Computed values

- In2Rh2Ca (space group P4/mbm): DFT (r2SCAN) first-neighbor distance r(Rh–In) 2.75 Å, first-neighbor distance r(Ca–Rh) 2.96 Å
- Au2AgGeTe4 (space group I-42m): r2SCAN+rVV10 first-neighbor distance r(Ge–Te) 2.64 Å, first-neighbor distance r(Au–Te) 2.69 Å, first-neighbor distance r(Ag–Te) 2.75 Å
- Zn2AuLaSi (space group Imm2): DFT (r2SCAN) first-neighbor distance r(Zn–Si) 2.43 Å, first-neighbor distance r(Au–Si) 2.53 Å, first-neighbor distance r(La–Zn) 3.26 Å
- Cr4InCoSe8 (space group F-43m): DFT (r2SCAN) first-neighbor distance r(Co–Se) 2.44 Å, first-neighbor distance r(Cr–Se) 2.55 Å, first-neighbor distance r(In–Se) 2.57 Å
- Al3Zn4Ca2 (space group Cmce): DFT (r2SCAN) first-neighbor distance r(Zn–Al) 2.61 Å, first-neighbor distance r(Ca–Zn) 3.08 Å
- C10H8CdN2O2S2 (space group P2_1/c): r2SCAN+rVV10 first-neighbor distance r(H–C) 1.08 Å, first-neighbor distance r(N–O) 1.32 Å, first-neighbor distance r(N–C) 1.36 Å, first-neighbor distance r(C–S) 1.73 Å, first-neighbor distance r(Cd–O) 2.29 Å
- Nb2CuSe4 (space group P3m1): r2SCAN+rVV10 first-neighbor distance r(Cu–Se) 2.30 Å, first-neighbor distance r(Nb–Se) 2.59 Å
- La2Ni3AlSn4 (space group P-4m2): DFT (r2SCAN) first-neighbor distance r(Ni–Sn) 2.52 Å, first-neighbor distance r(Al–Sn) 2.69 Å, first-neighbor distance r(La–Sn) 3.35 Å
- TiLiCsBr6 (space group P312): r2SCAN+rVV10 first-neighbor distance r(Ti–Br) 2.51 Å, first-neighbor distance r(Li–Br) 2.68 Å, first-neighbor distance r(Cs–Br) 3.56 Å
- AlGaMnSe4 (space group I-4): r2SCAN+rVV10 first-neighbor distance r(Al–Se) 2.40 Å, first-neighbor distance r(Ga–Se) 2.41 Å, first-neighbor distance r(Mn–Se) 2.54 Å
- CaMgCu2 (space group R-3m): DFT (r2SCAN) first-neighbor distance r(Mg–Cu) 2.58 Å, first-neighbor distance r(Ca–Cu) 2.86 Å
- AuRb2CsO (space group P4/mmm): r2SCAN+rVV10 first-neighbor distance r(Rb–O) 2.73 Å, first-neighbor distance r(Cs–O) 2.85 Å, first-neighbor distance r(Cs–Au) 3.86 Å
- MgAgF3 (space group R-3): DFT (r2SCAN) first-neighbor distance r(Mg–F) 1.97 Å, first-neighbor distance r(Ag–F) 2.39 Å
- Ni5ScP (space group P4/mmm): DFT (r2SCAN) first-neighbor distance r(Ni–P) 2.23 Å, first-neighbor distance r(Sc–Ni) 2.57 Å
- GdPd2In (space group Fm-3m): DFT (r2SCAN) first-neighbor distance r(Gd–Pd) 2.94 Å, first-neighbor distance r(Pd–In) 2.94 Å
- InHg2CsBr4 (space group P1): r2SCAN+rVV10 first-neighbor distance r(In–Br) 2.51 Å, Hg–Hg nearest-neighbor distance 3.46 Å, first-neighbor distance r(Cs–Br) 3.71 Å
- In2Sc3 (space group R-3m): DFT (r2SCAN) first-neighbor distance r(Sc–In) 2.97 Å
- ThCuKSe2S (space group Cmcm): r2SCAN+rVV10 first-neighbor distance r(Cu–S) 2.44 Å, first-neighbor distance r(Cu–Se) 2.44 Å, first-neighbor distance r(Th–S) 2.78 Å, first-neighbor distance r(K–S) 3.23 Å
- Sn2Ag3Mg2 (space group Immm): DFT (r2SCAN) first-neighbor distance r(Mg–Ag) 2.84 Å, first-neighbor distance r(Ag–Sn) 2.86 Å
- C23H12OS2 (space group C2): r2SCAN+rVV10 first-neighbor distance r(C–H) 1.08 Å, first-neighbor distance r(C–O) 1.21 Å, C–C nearest-neighbor distance 1.37 Å, first-neighbor distance r(C–S) 1.70 Å
- Sc2IrAuGa4 (space group Amm2): DFT (r2SCAN) first-neighbor distance r(Ir–Ga) 2.54 Å, Ga–Ga nearest-neighbor distance 2.58 Å, first-neighbor distance r(Au–Ga) 2.60 Å, first-neighbor distance r(Sc–Ir) 2.80 Å, first-neighbor distance r(Sc–Au) 2.83 Å
- FeZr3Si3 (space group C2/m): DFT (r2SCAN) first-neighbor distance r(Fe–Si) 2.28 Å, Si–Si nearest-neighbor distance 2.42 Å, first-neighbor distance r(Zr–Si) 2.72 Å
- Nb2Co2InBi (space group I-42d): DFT (r2SCAN) first-neighbor distance r(Nb–Co) 2.56 Å, first-neighbor distance r(Co–Bi) 2.59 Å, first-neighbor distance r(Co–In) 2.60 Å
- ScBa3Sb3 (space group P2_1/c): r2SCAN+rVV10 first-neighbor distance r(Sc–Sb) 2.81 Å, first-neighbor distance r(Ba–Sb) 3.42 Å
- ordered CaHf0.5Ti0.5O3 (space group P2_1/c): DFT (r2SCAN) first-neighbor distance r(Ti–O) 1.97 Å, first-neighbor distance r(Hf–O) 2.07 Å, first-neighbor distance r(Ca–O) 2.33 Å
- Ca2Cs3I7 (space group I4/mmm): r2SCAN+rVV10 first-neighbor distance r(Ca–I) 3.05 Å, first-neighbor distance r(Cs–I) 3.77 Å
- Pm3NdCs4Se8 (space group R-3m): r2SCAN+rVV10 first-neighbor distance r(Pm–Se) 2.96 Å, first-neighbor distance r(Nd–Se) 2.98 Å, first-neighbor distance r(Cs–Se) 3.58 Å
- Rb2UO2I4 (space group C2/m): r2SCAN+rVV10 first-neighbor distance r(U–O) 1.77 Å, first-neighbor distance r(U–I) 3.05 Å, first-neighbor distance r(Rb–O) 3.30 Å
- Pd2Ir7La3 (space group R-3m): DFT (r2SCAN) Ir–Ir nearest-neighbor distance 2.67 Å, first-neighbor distance r(Ir–Pd) 2.69 Å, first-neighbor distance r(La–Ir) 3.08 Å, first-neighbor distance r(La–Pd) 3.10 Å
- ZrPuCuS4 (space group Imma): DFT (r2SCAN) first-neighbor distance r(Cu–S) 2.32 Å, first-neighbor distance r(Zr–S) 2.56 Å, first-neighbor distance r(Pu–S) 2.74 Å
- InIBr (space group C2): r2SCAN+rVV10 first-neighbor distance r(In–Br) 2.54 Å, first-neighbor distance r(In–I) 2.72 Å
- CoI2F2 (space group Cmmm): r2SCAN+U+rVV10 first-neighbor distance r(Co–F) 1.76 Å, first-neighbor distance r(Co–I) 2.87 Å